DFT results

* KTcH₇ (I4/mmm): r²SCAN unit cell volume 531.7 Å³, number of atoms in the cell 36
* Zr₅Fe₄Zn (P4/mmm): r²SCAN unit cell volume 167.1 Å³, number of formula units Z 1